Calculated properties

PET-OMat-S (machine-learned potential) gives lanthanum disulfide (P4/nmm) a unit cell volume (Z = 2) of 135.8 Å³. GGA-PBE predicts that GdPtSb (P-62m) has a unit-cell volume (9 atoms) of 207.4 Å³. GGA-PBEsol predicts that AlInN$_4$Sc$_2$ (Pm) has a volume of the conventional unit cell of 106.5 Å³, a number of formula units Z of 1 and a volume per atom of 13.31 Å³. r2SCAN+rVV10 gives CdMg$_2$S$_2$Se (Cmc2$_1$) a volume of the conventional unit cell of 584.9 Å³, a number of atoms in the cell of 24 and a volume per atom of 24.37 Å³. r²SCAN gives Al$_5$Sc$_6$Zn (Cmmm) a unit-cell volume of 457.4 Å³ and a number of formula units Z of 2. r²SCAN gives tetragonal spinel copper(II) chromite a unit cell volume (28 atoms) of 281.1 Å³. r²SCAN gives Br$_6$In$_2$Zr (P4/mnc) a unit cell volume (18 atoms) of 592.6 Å³. vdW-DF2 predicts that Zr6CuGe2 (P-62m) has a unit cell volume (Z = 1) of 191.8 Å³ and a volume per atom of 21.31 Å³. PET-OMat-S (machine-learned potential) gives EuAgGa3 (I4mm) (remark: not the ground state) a unit-cell volume of 212.9 Å³, a number of formula units Z of 2 and a volume per atom of 21.29 Å³. MACE-MPA-0 (machine-learned potential) predicts that IrRhTa$_6$ (Pm$\bar{3}$) has a conventional cell volume of 135.7 Å³ and a number of formula units Z of 1. MACE-MPA-0+D3(BJ) (machine-learned potential) gives Hf$_2$S$_5$Se$_3$Sn$_2$ (Cm) a unit cell volume of 555.2 Å³, a number of formula units Z of 2 and a volume per atom of 23.13 Å³. PBE+D4 gives BaHg (Pm-3m) a volume of the unit cell (2 atoms) of 71.20 Å³. r²SCAN gives MoNbSi (Pnma) a volume of the conventional unit cell of 185.8 Å³, a number of formula units Z of 4 and a volume per atom of 15.48 Å³. GFN1-xTB (tight binding) predicts that wurtzite indium(III) phosphide (P6$_3$mc) has a volume of the conventional unit cell of 106.8 Å³ and a number of atoms in the cell of 4. r²SCAN predicts that GeNbO$_8$Si$_2$ (Pm) has a cell volume V (12 atoms) of 109.2 Å³ and a volume per atom of 9.100 Å³. r²SCAN predicts that Hf$_3$O$_2$S$_2$Sc (P3m1) has a unit cell volume (Z = 1) of 113.2 Å³ and a volume per atom of 14.15 Å³.